PbHg₃F₈ (space group Pm3̄m, no. 221) was studied in HSE06 hybrid DFT, where its calculated Eg equals 2.9 eV.
Bi3AsTe6 (space group R3m) was studied in r2SCAN + SOC (remark: The undoped crystal's own electrons and holes change the coefficient by 10 μV/K or more up to 10¹⁹ per cm³ at 300 K, up to 10²⁰ at 600 K and up to 10²⁰ at 900 K, and the second set's often at heavier doping and lower temperature too. Those values, of which some even have their sign reversed, hang on the gap, and on giving electrons and holes the same relaxation time. r2SCAN usually makes a gap too narrow. HSE06 gives these bands a gap of 0.07 eV), where its intrinsic thermopower at 300 K equals 54 μV/K.
Cu₂CdPbS₂Se₂ (space group C2, no. 5) (sheared by +1.2% between the [010] and [100] axes) was studied in r2SCAN meta-GGA, where its lowest zone-center optical phonon frequency (negative if imaginary) equals 54.04 cm⁻¹.
ordered RhGa₀.₅Al₀.₅ (space group P4/mmm, no. 123) was studied in r2SCAN meta-GGA, where its bulk modulus B0 equals 216 GPa.
Within r2SCAN meta-GGA, Mg₃Ti₃In₂ (space group Pm, no. 6) is found to have a mean Bader basin volume V_Bader of Mg of 7.0 Å^3, a mean Bader basin volume V_Bader of Ti of 20.7 Å^3 and a mean Bader basin volume V_Bader of In of 37.4 Å^3.
A pair made of a vacant O site and a Ca-on-Zr substitution (Va_O–Ca_Zr) in monoclinic ZrO₂ was studied in PBE0, where its binding energy of the complex (> 0 is attractive) for Ca_Zr (q = -2) + Va_O (q = +2) ⇌ (Ca_Zr-Va_O) (q = 0) equals 1.46 eV, its binding energy of the complex (> 0 is attractive) for Ca_Zr (q = -2) + Va_O (q = +1) ⇌ (Ca_Zr-Va_O) (q = -1) equals 0.88 eV and its binding energy of the complex (> 0 is attractive) for Ca_Zr (q = -2) + Va_O (q = 0) ⇌ (Ca_Zr-Va_O) (q = -2) equals 0.06 eV.
Within r2SCAN+rVV10 with HSE06 band edges, ZnO (112̄0) (P6₃mc)/LaYO₃ (110) (Pnma) is found to have a VBM of ZnO relative to LaYO₃ of -0.06 eV and a CBM of ZnO relative to LaYO₃ of -3.90 eV.
Within r2SCAN+rVV10, Tl₃Cr₂PuSe₆ (space group C2/m, no. 12) is found to have a first-neighbor distance r(Cr–Se) of 2.56 Å, a first-neighbor distance r(Pu–Se) of 2.84 Å and a first-neighbor distance r(Tl–Se) of 3.17 Å.
Mg₂Ge₂PN₃ (space group C2, no. 5) was studied in DFT (PBEsol), where its aggregate shear-wave velocity VS equals 3.746 km/s and its elastic-constant Debye temperature TD equals 519.6 K.
Fe (110) deposited on InTaO₄ (010) (wolframite structure) was studied in r2SCAN+rVV10 (remark: this method failed a lab check: a work of adhesion's change between two substrates), where its work of separation W_sep equals 2.16 J/m^2, its interfacial work of adhesion (bounded above by 2γ of the metal) equals 2.16 J/m^2 and its contact angle (CA) equals 104 degrees.
Within r2SCAN meta-GGA, hexagonal Laves phase HfFe₂ is found to have a volume of 15 Å3/atom.
P-type carriers in Ruddlesden-Popper Sr₂ZrO₄ (space group I4/mmm, no. 139) was studied in r2SCAN + SOC, where its Seebeck coefficient S at T = 600 K and doping concentration 1e+18 cm⁻³ equals 749 μV/K, its Seebeck coefficient S at T = 600 K and doping concentration 1e+19 cm⁻³ equals 551 μV/K, its Seebeck coefficient S at T = 600 K and doping concentration 1e+20 cm⁻³ equals 355 μV/K and its Seebeck coefficient S at T = 600 K and doping concentration 1e+21 cm⁻³ equals 173 μV/K.
Within r2SCAN+rVV10, a RbYbS₂(101̄1) slab (space group R3̄m, no. 166) (terminated by half a plane of S over half a plane of Yb, half a plane of S and Rb) is found to have an outward displacement of the outermost S atoms relative to the slab centre of -0.04 Å.
LaZnPO (space group R3̄m, no. 166) (for T = 600 K) was studied in r2SCAN meta-GGA, where its grain-interior phonon thermal conductivity parallel to a at 100 nm grain size equals 3.4 W/m·K, its lattice thermal conductivity κL of an individual 100 nm crystallite along the b axis equals 3.4 W/m·K and its κL ∥ c (within one 100 nm grain) equals 1.7 W/m·K.
MgTi₃Ir₄ (space group R3̄m, no. 166) was studied in r2SCAN meta-GGA, where its imaginary part of the dielectric constant due to interband transitions at 0.5 eV equals 52, its imaginary part of the dielectric constant due to interband transitions at 0.75 eV equals 29, its imaginary part of the dielectric constant due to interband transitions at 1 eV equals 24, its imaginary part of the dielectric constant due to interband transitions at 1.25 eV equals 21, its imaginary part of the dielectric constant due to interband transitions at 1.5 eV equals 28 and its imaginary part of the dielectric constant due to interband transitions at 2 eV equals 20.
Within r2SCAN meta-GGA, CsMg₂Zn₂P₃ (space group Pmmm, no. 47) is found to have a volume of 23 Å3/atom.